First-principles data

Within DFT-PBEsol, Sc<sub>2</sub>BiSbS<sub>4</sub> [C2] is found to have a unit cell volume (16 atoms) of 374.8 Å³.